DFT results

Crystal  Space group  System  Method  Empty surface states below conduction bottom [eV]  Tensile surface stress averaged over directions [N/m]
(101) BeSiSb2 surface  I-42d  terminated by half a plane of Sb over Be  r2SCAN+rVV10  0.26  2.4